Simulation summary

compound	space group	functional	result
KCoBa2N	P4/mmm	DFT (LDA)	unit cell volume (5 atoms) 121.8 Å³
Ta4Ti	R-3m	DFT-PBEsol	unit cell volume (hexagonal axes) 260.9 Å³; number of formula units Z 3